We ran r²SCAN on interstitial F in rock-salt CrN (Fm-3m) and found that its relaxation volume of one F interstitial is 14.1 Å³ and its net cell magnetic moment change ΔM for one added F atom is 1 Bohr magnetons.